{"compound": "Ba3Co", "space_group": "Cmmm", "method": "r2SCAN meta-GGA", "formation energy from the elements [eV atom⁻¹]": 0.4}
{"compound": "RhPdPt14", "space_group": "Amm2", "method": "r2SCAN meta-GGA", "mean atoms-in-molecules (AIM) basin volume for Rh [Å³]": 13.7, "mean atoms-in-molecules (AIM) basin volume for Pd [Å³]": 13.7, "mean atoms-in-molecules (AIM) basin volume for Pt [Å³]": 15.5}
{"compound": "Pnma Ir2Si(001) on Fm-3m Ir(110)", "method": "r2SCAN+rVV10", "work of separation (WoS) [J/m^2]": 5.55, "smallest cross-interface atomic separation [angstrom]": 2.46, "work function of Ir2Si minus that of Ir [eV]": -0.0893}
{"compound": "I4/mmm Th2N2Te(102) on Pnma MoO3(100)", "method": "r2SCAN+rVV10", "work of separation (WoS) [J/m^2]": 0.822, "smallest cross-interface atomic separation [angstrom]": 2.48, "interface dipole [eV]": -2.49}
{"compound": "TiSe2", "space_group": "No. 136", "method": "HSE06 hybrid DFT", "electronic density of states near the Fermi level (within about 0.2 eV) [states/eV per atom]": 0.053}
{"compound": "KSrCu2Sb2", "space_group": "P-3m1", "system": "(0001) surface", "method": "r2SCAN+rVV10", "γ_surf [J/m^2]": 0.5}
{"compound": "La2YRhPd2Sn3", "space_group": "No. 38", "method": "r2SCAN meta-GGA", "5d orbital population per La atom (occupied states)": 2.2, "La 5d-band center vs. EF (occupied states) [eV]": -2.32, "4f orbital population per La atom (occupied states)": 0.2, "La 4f-band center vs. EF (occupied states) [eV]": -1.77, "4d orbital population per Y atom (occupied states)": 1.9, "Y 4d-band center vs. EF (occupied states) [eV]": -2.30}
{"compound": "Nd3MnGaS7", "space_group": "P63", "method": "r2SCAN meta-GGA", "u_rms of S along c at 298 K [angstrom]": 0.093, "root-mean-square displacement of sulfur perpendicular to the c axis at 298 K [angstrom]": 0.091}
{"compound": "MgPt2O4", "space_group": "No. 88", "method": "r2SCAN meta-GGA", "formation energy from the elements [eV atom⁻¹]": -1.2}
{"compound": "TiMnFeAl", "space_group": "No. 216", "system": "double counting: fixed, bands: r2scan, kelvin: 600", "method": "r2SCAN+DMFT at 600 K with a fixed double counting", "spectral weight on magnetic ions normalised to the total at the poorer edge of the DMFT energy gap, assigned 0 if there is no gap or a broad band sets it [%]": 0.00}
{"compound": "Ga2CrO5", "space_group": "No. 10", "method": "r2SCAN+U+rVV10", "remark": "the magnetic order is undecided", "site magnetic moment (max.) [μB]": 1.96, "magnetization [T]": 0.28, "modulus of the electron spin polarization P(EF) [%]": 100, "FM stabilisation energy against the most favourable competing order [meV per magnetic atom]": 0.0}
{"compound": "InGaZnO4", "space_group": "No. 10", "system": "pair made of the Ga vacancy and substitutional Al on the Ga site (V(Ga)–Al(Ga)), ordered mixed crystal", "method": "HSE06 hybrid DFT", "remark": "Al_Ga–v_Ga can rearrange into a lower defect; v_Ga can rearrange into a lower defect", "binding energy of the complex (positive if bound) for Fermi energy at the conduction band edge [eV]": 0.05}
{"compound": "HfCo6Ge6", "space_group": "No. 191", "system": "(0001) face, half a plane of Ge termination above Ge", "method": "r2SCAN meta-GGA", "γ_surf [J/m^2]": 1.8}
{"compound": "MgRuRhIrGeSi", "space_group": "Pnma", "method": "r2SCAN meta-GGA", "K0 [GPa]": 128}
{"compound": "Mn5B6", "space_group": "Cmmm", "method": "r2SCAN meta-GGA", "remark": "without LO-TO splitting", "top zone-centre optical mode [cm⁻¹]": 885}
{"compound": "Ru2FeAl", "space_group": "No. 123", "method": "r2SCAN with spin–orbit coupling", "mL(Fe) with spins along the c direction [μB]": 0.060, "orbital moment μL of Ru for spins parallel to the a axis [μB]": -0.006, "orbital moment μL of Fe for spins parallel to the a axis [μB]": 0.051}
{"compound": "LiBSe3", "space_group": "No. 2", "method": "r2SCAN shifted to the HSE06 gap", "refractive index for 589 nm light polarised at an angle of 37° to the a-axis": 1.92, "589 nm refractive index for polarization 49° off the c-axis": 2.61, "589 nm refractive index for polarization 41° off the c-axis": 2.88}
{"compound": "Sr2CaIrO6", "space_group": "No. 225", "method": "r2SCAN meta-GGA", "modulus of the calcium nuclear quadrupole coupling e²Qq/h [MHz]": 0.133, "highest ν_NQR(Ca) [MHz]": 0.029, "electric field gradient (EFG) Vzz at oxygen nuclei [×10²¹ V/m²]": 5.65, "asymmetry parameter of the electric field gradient at O": 0.05, "modulus of the oxygen nuclear quadrupole coupling e²Qq/h [MHz]": 3.50, "highest ν_NQR(O) [MHz]": 1.05}
{"compound": "AlPS4", "space_group": "No. 23", "method": "GW (G0W0 from r2SCAN)", "theoretical band gap [eV]": 4.6}
{"compound": "NpAsSe", "space_group": "No. 11", "method": "r2SCAN meta-GGA", "mean Bader charge on neptunium atoms [e]": 1.70, "mean Bader charge on arsenic atoms [e]": -0.55, "mean Bader charge on selenium atoms [e]": -1.16}
{"compound": "AlAsO4", "space_group": "Cmmm", "system": "at 600 K", "method": "r2SCAN meta-GGA", "median phonon group velocity (heat-carrying modes, κ_max direction) [km s⁻¹]": 4.3, "median lifetime of phonons carrying heat along the best-conducting direction [ps]": 2.7}
{"compound": "Sr3SnSe4", "space_group": "No. 25", "method": "r2SCAN with spin–orbit coupling", "remark": "The undoped crystal's own electrons and holes change the coefficient by 10 μV/K or more up to 10¹⁸ per cm³ at 900 K, and the second set's often at heavier doping and lower temperature too. Those values hang on the gap, and on giving electrons and holes the same relaxation time. r2SCAN usually makes a gap too narrow. HSE06 gives these bands a gap of 0.98 eV", "undoped thermopower S at 600 K with relaxation time inversely proportional to the DOS [μV K⁻¹]": -205, "undoped thermopower S at 900 K with relaxation time inversely proportional to the DOS [μV K⁻¹]": -178}
{"compound": "Ba3Si4P6", "space_group": "P21/m", "method": "HSE06 with spin–orbit coupling", "intrinsic carrier concentration at 600 K [cm^-3]": 1.1e+15, "intrinsic carrier concentration at 900 K [cm^-3]": 8.3e+16}
{"compound": "K2CdSnS4", "space_group": "No. 121", "system": "(110) plane strained biaxially by +0.5%", "method": "r2SCAN meta-GGA", "lowest q = 0 optical phonon frequency ν_opt (minus sign if imaginary) [cm⁻¹]": 66.11, "average high-frequency dielectric constant": 4.475, "polarization-averaged long-wavelength refractive index": 2.115}
{"compound": "Zn4SnP4", "space_group": "P-4m2", "method": "r2SCAN meta-GGA", "density [g/cm3]": 4.62, "signed distance to the hull of all other phases (positive above) [meV atom⁻¹]": 30, "energy of cohesion [eV atom⁻¹]": 2.76}
{"compound": "CaPd5Bi2", "space_group": "Immm", "method": "r2SCAN meta-GGA", "optical dielectric constant (real part, 633 nm)": -4.5, "imaginary dielectric function ε2(633 nm)": 17}
{"compound": "La4Ce3AcN8", "space_group": "R-3m", "method": "r2SCAN meta-GGA", "minimum cerium–nitrogen bond distance d_min [angstrom]": 2.55, "minimum lanthanum–nitrogen bond distance d_min [angstrom]": 2.59, "minimum actinium–nitrogen bond distance d_min [angstrom]": 2.66}
{"compound": "BiSbSTe2", "space_group": "No. 8", "system": "+2% strain applied along the [010] axis", "method": "LMBJ", "theoretical band gap [eV]": 0.6}
{"compound": "Ni6GaAl3", "space_group": "No. 11", "method": "r2SCAN meta-GGA", "resistivity–mean free path product along the worst axis [×10⁻¹⁶ Ω m²]": 12.8}
{"compound": "EuBS3O12", "space_group": "No. 15", "method": "r2SCAN meta-GGA", "electric field gradient (EFG) Vzz at boron nuclei [×10²¹ V/m²]": 0.44, "asymmetry parameter of the electric field gradient at B": 0.58, "modulus of the boron nuclear quadrupole coupling e²Qq/h [MHz]": 0.429, "highest ν_NQR(B) [MHz]": 0.226}
{"compound": "Ru5CuAl6", "space_group": "No. 71", "method": "r2SCAN meta-GGA", "density of states at the Fermi level [per eV per atom]": 0.40}
{"compound": "Pd2GeSi", "space_group": "P21/m", "method": "r2SCAN meta-GGA", "PDOS(EF) of palladium 4d orbitals per eV per atom of Pd": 0.16, "PDOS(EF) of germanium 4s orbitals per eV per atom of Ge": 0.070, "PDOS(EF) of germanium 4p orbitals per eV per atom of Ge": 0.25, "PDOS(EF) of silicon 3p orbitals per eV per atom of Si": 0.24}